DFT results

Crystal & Space group & Case & Method & Result \\
\hline
marcasite-type CrSb2 & - & (010) surface plane, terminated by Sb over Cr & r2SCAN meta-GGA & local moment on the chromium atoms nearest the surface 3.54 Bohr magnetons \\
SrVO3 & P21/m & (001) surface, ending in O over Sr & r2SCAN+U & local moment on the vanadium atoms nearest the surface 0.74 Bohr magnetons \\